According to PET-OMat-S (machine-learned potential), Cd3Zn3Te3SSe2 (Cm) has a unit cell volume (Z = 2) of 693.0 Å³.
According to PBE, BaCeN2 (R-3m) has a unit cell volume (hexagonal axes, Z = 3) of 227.0 Å³ and a volume per atom of 18.92 Å³.
According to r2SCAN, As2BiIn4Sb (P-4m2) has a unit cell volume of 260.6 Å³ and a number of atoms in the cell of 8.
At the r2SCAN+D3(BJ) level, C4H12Si (Pnma) shows a unit cell volume of 624.8 Å³ and a number of atoms in the cell of 68.
According to PBEsol, GeO8Si2Sn (C2) has a unit cell volume of 368.3 Å³ and a number of formula units Z of 2.
At the r2SCAN level, BaO4Sm2 (Pnma) shows a unit cell volume of 464.8 Å³ and a number of formula units Z of 4.
According to rev-vdW-DF2, GeSSe3Sn (Cm) has a unit cell volume of 287.4 Å³ and a number of formula units Z of 2.
According to PET-OMat-S (machine-learned potential), AlGaO3 (R3c) has a unit cell volume (hexagonal axes) of 281.5 Å³ and a number of atoms in the cell of 30.
At the GFN1-xTB (tight binding) level, Ga5N4Sb (I-4m2) shows a unit cell volume of 307.5 Å³, a number of atoms in the cell of 20 and a volume per atom of 15.37 Å³.
At the PBE level, thortveitite-type magnesium diarsenate (C2/m) shows a unit cell volume (Z = 2) of 270.2 Å³.
At the HSE06 level, AlAuSe4Si (I-4) shows a unit cell volume (14 atoms) of 340.3 Å³.
At the r2SCAN level, Zr2Si3O10 (C2) shows a unit cell volume (Z = 2) of 823.5 Å³.
According to AM05, GeMn3 (Pm-3m) has a unit cell volume (Z = 1) of 46.26 Å³.
At the PBEsol level, Ba2SrAlO (P4/mmm) shows a unit cell volume (5 atoms) of 148.4 Å³.
According to r2SCAN, LiMnAs (P4/nmm) has a unit cell volume of 108.9 Å³ and a number of atoms in the cell of 6.
According to MACE-MPA-0 (machine-learned potential), cubic perovskite BaMoO3 (Pm-3m) has a unit cell volume of 71.53 Å³, a number of formula units Z of 1 and a volume per atom of 14.31 Å³.